BaIr2Co in R3m was studied in r2SCAN+rVV10, where its total magnetic moment per atom equals 0.63 Bohr magnetons per atom.

Within r2SCAN+rVV10, orthorhombic Sn2TeSe in Pmc21 is found to have an electron effective mass along c of 0.087 m_e, an electron effective mass m_e* along the b direction of 0.47 m_e and an electron mass parallel to the a-axis of 0.58 m_e.

tetragonal titanium iron arsenide TiFe2As in I4/mmm was studied in DFT-r2SCAN, where its calculated bandgap equals 0.00 eV.

Within DFT-r2SCAN, monoclinic rubidium cyanamide in C2/m is found to have a C–N nearest-neighbor distance of 1.24 Å and a Rb–N nearest-neighbor distance of 2.94 Å.

A praseodymium substitutional on strontium (PrSr) in monoclinic strontium zirconium oxide Sr2Zr3O8 in C2/m was studied in r2SCAN with HSE06 band edges (remark: further charges may be stable), where its number of unpaired non-4f electrons (q = +1) equals 0.00 and its number of unpaired non-4f electrons (q = 0) equals 1.

A (100) film of LaPdSb2 (about 9 Å thick, with Sn for the outermost Sb) was studied in optPBE-vdW (remark: doubtful), where its density of states within about 0.2 eV of the Fermi energy equals 0.504 states/eV per atom.

monoclinic potassium magnesium bromide K2Mg3Br8 in C2/m was studied in r2SCAN+rVV10, where its energy above the convex hull equals 32 meV per atom, its E_coh equals 3.25 eV per atom and its ρ equals 3.28 g/cm^3.

Within r2SCAN+rVV10 with HSE06 band edges, a chlorine substitutional on oxygen (ClO) in monoclinic Bi(HSeO3)(SeO3) in Cc (Wyckoff 4a (0.24, 0.23, 0.13), at the chemical potential limit that most favors the defect) is found to have a defect formation energy at mid-gap of 1.64 eV.

cubic La-Pt-Zn compound La6Pt13Zn4 in Im-3m was studied in DFT-r2SCAN, where its wavelength of the dip in R(λ) equals 420 nm and its reflectance at the local minimum of the reflection spectrum equals 42 %.

Sr3C3Te in P-6m2 was studied in DFT-r2SCAN, where its calculated bandgap equals 1.31 eV.

Within DFT-HSE06, monoclinic lanthanum nickel scandium sulfide LaNiScS3 in P21/m is found to have a largest sphere-integrated Ni moment magnitude of 0.33 μ_B.

tetragonal magnesium thallium hafnium telluride MgTl2HfTe4 in I-42m was studied in DFT-PBEsol, where its cell volume per atom equals 31.6 Å³ per atom.

N-type carriers in monoclinic indium gallium nitride InGa3N4 in Cm was studied in HSE06 + spin-orbit coupling, where its thermoelectric power (TEP) at 600 K with doping of 1e+18 per cubic centimetre equals -358 uV/K, its thermoelectric power (TEP) at 600 K with doping of 1e+19 per cubic centimetre equals -173 uV/K and its thermoelectric power (TEP) at 600 K with doping of 1e+20 per cubic centimetre equals -53 uV/K.

Within r2SCAN+U, orthorhombic manganese vanadium oxide MnV2O5 in Cmcm (at 300 kelvin) is found to have a frequency at 50% cumulative lattice thermal conductivity for 100 nm grains of 103 cm⁻¹ and a frequency at 90% cumulative lattice thermal conductivity for 100 nm grains of 280 cm⁻¹.

Within r2SCAN+U with the gap of HSE06, with independent particles, NdCu3Fe4O12 in Im-3 (gap: HSE06, wavelength: 248, period: 100, width: 30, height: 100) is found to have a film n at 248 nm of 2.75 and an imaginary refractive index k of the film at 248 nm of 1.61.

orthorhombic potassium tantalum arsenide K7TaAs4 in Pmn21 was studied in r2SCAN and r2SCAN+rVV10, where its electronic dielectric constant equals 5.22, its ionic dielectric constant ε_ion equals 5.22, its refraction index equals 2.29, its double refraction equals 0.034, its below-bandgap Fresnel reflectance equals 0.153 and its electronic polarizability α_e equals 52.9 Å³ per formula unit.